{"compound": "Sn2Ge3Te5", "space_group": "C2/m", "method": "PBE", "cell volume V (20 atoms) [Å³]": 591.8}
{"compound": "Mg2CoMn3O8", "space_group": "C2/m", "method": "r2SCAN", "unit-cell volume [Å³]": 295.1, "number of atoms in the cell": 28}
{"compound": "CsInO2", "space_group": "Pna21", "method": "r2SCAN", "unit-cell volume [Å³]": 342.6, "number of formula units Z": 4}
{"compound": "MoCr4Mg", "space_group": "F-43m", "method": "HSE06", "unit cell volume [Å³]": 307.8, "number of formula units Z": 4}